First-principles data

According to HSE06, Hg vacancy in Cu2HgSnTe4 (I-42m) (remark: further charges may be stable) has a (0/-1) CTL above the VBM of 0.03 eV, a (0/-1) CTL below the CBM of 0.36 eV, a (-1/-2) CTL above the VBM of 0.10 eV and a (-1/-2) CTL below the CBM of 0.29 eV.